Pb₂Se₁₁ in #4 by r2SCAN+rVV10 -> unit-cell volume (26 atoms) 729.0 Å³
Sr₂TiSnO₆ in #225 by DFT (PBEsol) -> unit cell volume 502.8 Å³, number of atoms in the cell 40
BaCoCuP₂ in #119 by DFT (r2SCAN) -> volume of the conventional unit cell 186.5 Å³, number of atoms in the cell 10
CuGaGeSiAsP3 in P1 by hybrid DFT (HSE06) -> unit cell volume (Z = 1) 156.9 Å³
ZnO in #136 by PET-OMat-S (machine-learned potential) -> unit cell volume 103.9 Å³, number of atoms in the cell 8
lead chlorapatite (Pb₅(PO₄)₃Cl) by revPBE+D3 -> volume of the unit cell (Z = 2) 642.6 Å³, volume per atom 15.30 Å³
CaZnCu in #129 by DFT (PBEsol) -> conventional cell volume 118.7 Å³, number of formula units Z 2
RbAlBr6 in P1 by DFT (LDA) -> cell volume V 272.0 Å³, number of formula units Z 1
Zr₃Mo₃N₄ in #155 by r2SCAN+SOC -> volume of the conventional unit cell (hexagonal axes, Z = 3) 381.5 Å³, volume per atom 12.72 Å³
Sc₂InN₃ in #59 by DFT (r2SCAN) -> volume of the conventional unit cell 141.6 Å³, number of atoms in the cell 12
beta-HgS by DFT (LDA) -> unit cell volume 198.7 Å³, number of atoms in the cell 8
Cu₂Mg(PO₄)₂ in #5 by DFT (r2SCAN) -> cell volume V 284.4 Å³, number of formula units Z 2
TiWCo₄ in #216 by DFT (PBEsol) -> volume of the unit cell 279.2 Å³, number of formula units Z 4
Ca2Rh3Sb in R-3m by DFT (LDA) -> unit cell volume (hexagonal axes) 327.0 Å³, number of atoms in the cell 18, volume per atom 18.17 Å³
Ag₂TaNbO₆ in #148 by MACE-MPA-0 (machine-learned potential) -> unit-cell volume (hexagonal axes, 30 atoms) 376.7 Å³, volume per atom 12.56 Å³
TaNbAs₂ in #8 by DFT (r2SCAN) -> cell volume 419.6 Å³, number of formula units Z 6, volume per atom 17.48 Å³
TaAu in #123 by rMS-RPBEl -> cell volume V (Z = 1) 34.17 Å³, volume per atom 17.09 Å³
BeZnGaAlSbAsTe₂ in #160 by r2SCAN+rVV10 -> unit cell volume (hexagonal axes) 610.1 Å³, number of atoms in the cell 24
Co3Pd in I4/mmm by r2SCAN+rVV10 -> conventional cell volume 95.08 Å³, number of atoms in the cell 8
Au in #139 by DFT (r2SCAN) (remark: doubtful: it relaxed to a cell whose proportions differ from the given one's by over 8%) -> volume of the unit cell (2 atoms) 35.40 Å³
K₂FeGe₃Se₈ in #4 by r2SCAN+rVV10 -> cell volume V 1582 Å³, number of atoms in the cell 56
MnCr₂TiSe₆ in #146 by DFT (r2SCAN) -> unit cell volume (hexagonal axes) 620.1 Å³, number of atoms in the cell 30
TiTaAl₆ in #65 by PET-MAD-S 1.6 (machine-learned potential) -> cell volume V 249.6 Å³, number of atoms in the cell 16, volume per atom 15.60 Å³
PdO₂ in #58 by DFT (r2SCAN) -> unit cell volume (6 atoms) 62.70 Å³
TlSrCl₃ in #62 by r2SCAN+rVV10 -> volume of the conventional unit cell 623.2 Å³, number of formula units Z 4
Li₃Mg₃Cu₂ in #119 by DFT (r2SCAN) -> volume of the conventional unit cell 274.4 Å³, number of atoms in the cell 16
GeSi₃ in #160 by GFN1-xTB (tight binding) -> volume of the unit cell (hexagonal axes) 270.4 Å³, number of atoms in the cell 12, volume per atom 22.53 Å³
BaSn₂Ge in #121 by MACE-MPA-0 (machine-learned potential) -> volume of the unit cell 964.0 Å³, number of atoms in the cell 32
Ag₃O₄ in #223 by DFT (PBE) -> cell volume V 195.0 Å³, number of atoms in the cell 14
ScGaN₂ in #156 by DFT (PBEsol) -> unit-cell volume 51.15 Å³, number of formula units Z 1
NaCuO₂ in #123 by DFT (PBE) -> volume of the conventional unit cell 47.60 Å³, number of formula units Z 1, volume per atom 11.90 Å³
Sr2MgP2 in Cmc21 by PET-MAD-S 1.6+D3(BJ) (machine-learned potential) -> cell volume V 528.1 Å³, number of atoms in the cell 20